Simulation summary

## Y3Zn4Al2 (C2/m)
r2SCAN results
unscreened plasma energy of the conduction electrons: 3.97 eV
minimum principal-axis bare plasma energy ħω_p,min: 3.73 eV
lowest-energy plasmon: 13.95 eV
localized surface plasmon resonance quality factor −ε1/ε2 at 633 nm: 0.47
solar absorptance of an opaque sample: 43 %
luminous transmittance of a 10 nm thick film: 44 %

## Sc4AsS2 (Cmcm, No. 63)
r2SCAN results
unscreened plasma energy of the conduction electrons: 2.25 eV
minimum principal-axis bare plasma energy ħω_p,min: 2.19 eV
lowest-energy plasmon: 18.30 eV
localized surface plasmon resonance quality factor −ε1/ε2 at 633 nm: 0.02
solar absorptance of an opaque sample: 50 %
luminous transmittance of a 10 nm thick film: 41 %